DFT results

Ga3PAsSb [Cm] / DFT (LDA) (remark: doubtful: the gap is so narrow that the bands may be inverted) / average electron effective mass: 0.03 m_e
RbNaMgSe2 [I-4m2] / mBEEF / average electron effective mass: 0.28 m_e
antifluorite beryllium carbide / DFT-HSE06 / average electron effective mass: 0.28 m_e
YLuTi2N2O4 [C2] / DFT-r2SCAN / average electron effective mass: 0.86 m_e